First-principles data

Within r2SCAN+rVV10, F₄RbSc (P2₁/m) is found to have a shear modulus of 24 GPa and a Young's modulus of 59 GPa.